Computed values

| Crystal | Space group | System | Functional | Result |
|---|---|---|---|---|
| monoclinic SiC | #12 | under uniaxial strain of -2.4% in the [100] direction | HSE | lowest zone-center optical phonon frequency (negative if imaginary) 226.4 cm⁻¹ |
| trigonal lanthanum copper sulfide LaCuS2 | #156 | pressurized to 3 GPa | GGA-PBEsol | lowest zone-center optical phonon frequency (negative if imaginary) 85.93 cm⁻¹; mean clamped-ion dielectric constant 9.222; n_∞ (orientational average) 3.037; birefringence (n_e − n_o) 0.003 |
| anatase (TiO2) | - | under uniaxial strain of +0.8% in the [001] direction | GFN1-xTB (tight binding) | lowest zone-center optical phonon frequency (negative if imaginary) -89.55 cm⁻¹ |
| tetragonal rubidium beryllium cadmium arsenide Rb2BeCdAs2 | #115 | - | PET-MAD-S 1.6 (machine-learned potential) | lowest zone-center optical phonon frequency (negative if imaginary) -81.77 cm⁻¹ |
| cubic Mg-Zn compound Mg7Zn | #225 | - | DFT-LDA | lowest zone-center optical phonon frequency (negative if imaginary) 70.91 cm⁻¹ |
| hexagonal WSi2 | - | uniaxially strained by +1.6% along [11-20], zero transverse strain | GGA-PBEsol | lowest zone-center optical phonon frequency (negative if imaginary) 150.1 cm⁻¹ |
| tetragonal Mo-Cu-Al compound MoCuAl | #107 | - | PET-OMAD-S (machine-learned potential) | lowest zone-center optical phonon frequency (negative if imaginary) 140.7 cm⁻¹ |
| CaCdSn2O6 | Imm2 | - | r2SCAN+D3(BJ) | lowest zone-center optical phonon frequency (negative if imaginary) 61.38 cm⁻¹; mean clamped-ion dielectric constant 4.206; n_∞ (orientational average) 2.051 |